First-principles data

r2SCAN predicts that K2Na2ScIn3O8 (space group R-3m) has a theoretical density of 5.03 g/cm3, an energy relative to competing phases of 22 meV atom⁻¹ and an energy of cohesion of 4.50 eV per atom.

r2SCAN predicts that Sc6TiSe8 (space group Fm-3m) has a theoretical density of 4.95 g/cm3.